Q: What does r²SCAN give for Al₃ZnPt₄Y₂ [No. 115]?
A: The reflectivity R(λ = 589 nm) is 62.23 %, the refractive index at a wavelength of 589 nm is 1.781, the Im(ñ) at 589 nm is 3.336, the refractive index at a wavelength of 193 nm is 1.435 and the Im(ñ) at 193 nm is 1.819.

Task: estimate the MS-B86bl result for Hf2Ga [I4/mcm].
Answer: reflectivity R(λ = 589 nm) 42.61 %, refractive index at a wavelength of 589 nm 3.014, Im(ñ) at 589 nm 2.213, refractive index at a wavelength of 193 nm 2.378 and Im(ñ) at 193 nm 2.703

Task: estimate the OFR2 result for PbIrBa [No. 129] (at 8 GPa).
Answer: reflectivity R(λ = 589 nm) 50.90 %, refractive index at a wavelength of 589 nm 3.012, Im(ñ) at 589 nm 2.905, refractive index at a wavelength of 193 nm 1.807 and Im(ñ) at 193 nm 2.006

Q: What does BEEF-vdW give for NiPt₂Ta [No. 139]?
A: The reflectivity R(λ = 589 nm) is 56.95 %, the refractive index at a wavelength of 589 nm is 5.101, the Im(ñ) at 589 nm is 3.189, the refractive index at a wavelength of 193 nm is 1.413 and the Im(ñ) at 193 nm is 2.087.

Task: estimate the r²SCAN result for GaCr₂C MAX phase [No. 194] (-1% biaxial strain in the (0001) plane).
Answer: reflectivity R(λ = 589 nm) 47.79 %, refractive index at a wavelength of 589 nm 4.162, Im(ñ) at 589 nm 2.288, refractive index at a wavelength of 193 nm 1.891 and Im(ñ) at 193 nm 3.457

In experiments on Au (Fm-3m), the refractive index is 0.2 (at 600 nm, interference layer reflectometry).
Task: estimate the AM05 result for Au.
Answer: reflectivity R(λ = 589 nm) 54.00 %, refractive index at a wavelength of 589 nm 1.343, Im(ñ) at 589 nm 2.487, refractive index at a wavelength of 193 nm 1.945 and Im(ñ) at 193 nm 1.490

Q: What does SG4 give for B19 PtTi (+3% uniaxial strain along [010])?
A: The reflectivity R(λ = 589 nm) is 49.21 %, the refractive index at a wavelength of 589 nm is 3.362, the Im(ñ) at 589 nm is 2.729, the refractive index at a wavelength of 193 nm is 1.454 and the Im(ñ) at 193 nm is 2.500.

Task: estimate the GGA-PBEsol result for Cd2Hg2SeTe3 [Amm2].
Answer: reflectivity R(λ = 589 nm) 35.18 %, refractive index at a wavelength of 589 nm 3.164, Im(ñ) at 589 nm 1.478, refractive index at a wavelength of 193 nm 1.366 and Im(ñ) at 193 nm 2.213

Task: estimate the r²SCAN result for Co4Rh5Zn [P4/mmm].
Answer: reflectivity R(λ = 589 nm) 67.29 %, refractive index at a wavelength of 589 nm 2.718, Im(ñ) at 589 nm 4.406, refractive index at a wavelength of 193 nm 1.138 and Im(ñ) at 193 nm 1.773